DFT results

GGA-PBEsol gives Na2ScSbTe4 [P2/m] an electron effective mass m* of 0.17 m_e.

r²SCAN predicts that Ho2UO6 [Immm] has an electron effective mass m* of 3.60 m_e.

r²SCAN+rVV10 gives CuAsCl [R-3m] an electron effective mass m* of 0.24 m_e.

rev-vdW-DF2 gives LiScAuAl [F-43m] an electron effective mass m* of 0.82 m_e.

r²SCAN gives Fr2RbLaF6 [Fm-3m] an electron effective mass m* of 0.45 m_e.

HSE gives CaPbSSe [R3m] an electron effective mass m* of 0.25 m_e.

r²SCAN gives Th3WN6 [Cmc21] an electron effective mass m* of 2.10 m_e.

r²SCAN predicts that RbZn2P3O10 [C2/c] has an electron effective mass m* of 0.54 m_e.